PBEsol+DMFT gives magnesium zirconium ruthenium germanide (Mg2ZrRu4Ge) (No. 123) a Sommerfeld coefficient γ of 21.568 mJ/(mol K²). PBEsol+DMFT predicts that intermetallic TiPd2Co (No. 123) has a Sommerfeld coefficient γ of 23.464 mJ/(mol K²). PBEsol+DMFT predicts that intermetallic FeCo5 (No. 65) has a Sommerfeld coefficient γ of 75.60 mJ/(mol K²). PBEsol+DMFT predicts that CrCo8 (I4/mmm) (+2.4% uniaxial strain along [100]) has a Sommerfeld coefficient γ of 73.692 mJ/(mol K²). PBEsol+DMFT gives a (010) surface slab of intermetallic IrCo (~8 Å thick ({0001} of the parent hexagonal lattice), outermost Co replaced by Ru) a Sommerfeld coefficient γ of 6.492 mJ/(mol K²). PBEsol+DMFT predicts that ScNi2Si (P63/mmc) has a Sommerfeld coefficient γ of 5.240 mJ/(mol K²). PBEsol+DMFT predicts that intermetallic Ni2CoAl3 (No. 156) has a Sommerfeld coefficient γ of 28.950 mJ/(mol K²). PBEsol+DMFT gives HfNbSiN (No. 160) a Sommerfeld coefficient γ of 3.444 mJ/(mol K²). PBEsol+DMFT gives intermetallic W2MoAl (No. 131) a Sommerfeld coefficient γ of 4.048 mJ/(mol K²). PBEsol+DMFT gives intermetallic FeIrNi (No. 107) a Sommerfeld coefficient γ of 31.86 mJ/(mol K²). PBEsol+DMFT predicts that SrCaPd2CuGe3 (P1) (+1% uniaxial strain along [001]) has a Sommerfeld coefficient γ of 10.864 mJ/(mol K²). PBEsol+DMFT gives Ti2SSe2Te (No. 156) a Sommerfeld coefficient γ of 4.890 mJ/(mol K²). PBEsol+DMFT predicts that intermetallic Zr8Cr3Pt (No. 21) has a Sommerfeld coefficient γ of 51.13 mJ/(mol K²). PBEsol+DMFT gives cobalt palladium silicide (Co2PdSi2) (No. 156) (with the lattice vectors of Co2NiSi2) a Sommerfeld coefficient γ of 29.125 mJ/(mol K²). PBEsol+DMFT gives MoSi2-type Zr2Pd (I4/mmm) (+3% shear strain between [110] and [001]) a Sommerfeld coefficient γ of 5.433 mJ/(mol K²). PBEsol+DMFT predicts that gadolinium nickel magnesium germanide (GdNiMg4Ge2) (No. 166) has a Sommerfeld coefficient γ of 6.760 mJ/(mol K²). PBEsol+DMFT gives iron nickel boride (FeNi7B4) (No. 35) a Sommerfeld coefficient γ of 37.13 mJ/(mol K²). PBEsol+DMFT predicts that Ta3Co2In3 (P-62m) has a Sommerfeld coefficient γ of 32.984 mJ/(mol K²). PBEsol+DMFT predicts that hafnium titanium silicide (HfTiSi) (No. 129) (ε_[110] = +1.6%, uniaxial) has a Sommerfeld coefficient γ of 7.149 mJ/(mol K²). PBEsol+DMFT predicts that intermetallic TiRuFeAl (No. 119) has a Sommerfeld coefficient γ of 17.032 mJ/(mol K²). PBEsol+DMFT predicts that TaPd3 (Fmmm) has a Sommerfeld coefficient γ of 3.196 mJ/(mol K²). PBEsol+DMFT predicts that holmium cobalt carbide (HoCoC) (No. 131) has a Sommerfeld coefficient γ of 17.556 mJ/(mol K²). PBEsol+DMFT gives AuPdSn (F-43m) (on the lattice of AuInSn) a Sommerfeld coefficient γ of 3.690 mJ/(mol K²). PBEsol+DMFT predicts that CrV2WN4 (P-6m2) (+3% uniaxial strain along [0001]) has a Sommerfeld coefficient γ of 18.344 mJ/(mol K²).